formula & symmetry & system & theory & result \\
\hline
Ti5VCrBi & R3m & - & PBEsol+DMFT at 600 K with a fixed double counting, paramagnetic & PM-state E_gap (DMFT) 0.0 eV; ratio of the DMFT effective mass to the band mass 1.49; coefficient of the T-linear electronic heat capacity per formula unit in DMFT 49.3 mJ/(mol K²); instantaneous on-site magnetic moment m_inst (DMFT) 2.2 Bohr magnetons; local magnetic moment at long times in dynamical mean-field theory 0.78 Bohr magnetons \\
Y4Fe6NiSi9 & C2 & double counting: fixed, bands: pbesol, kelvin: 600 & PBEsol+DMFT at 600 K with a fixed double counting, paramagnetic & PM-state E_gap (DMFT) 0.0 eV; ratio of the DMFT effective mass to the band mass 1.63; coefficient of the T-linear electronic heat capacity per formula unit in DMFT 80.9 mJ/(mol K²); maximum persistent local magnetic moment along one axis in the paramagnetic state (DMFT) 0.88 Bohr magnetons; maximum instantaneous local moment along a single axis (DMFT) 1.90 Bohr magnetons \\
Fe3NiSi & P213 & - & r2SCAN+DMFT at 600 K with a fixed double counting, paramagnetic & PM-state E_gap (DMFT) 0.0 eV; maximum instantaneous local moment along a single axis (DMFT) 2.17 Bohr magnetons; maximum persistent local magnetic moment along one axis in the paramagnetic state (DMFT) 1.37 Bohr magnetons \\
Fe3Al3Ge2 & P-1 & - & PBEsol+DMFT at 600 K with a fixed double counting, paramagnetic & PM-state E_gap (DMFT) 0.0 eV; ratio of the DMFT effective mass to the band mass 1.97; coefficient of the T-linear electronic heat capacity per formula unit in DMFT 36.4 mJ/(mol K²); maximum instantaneous local moment along a single axis (DMFT) 1.85 Bohr magnetons; maximum persistent local magnetic moment along one axis in the paramagnetic state (DMFT) 0.84 Bohr magnetons \\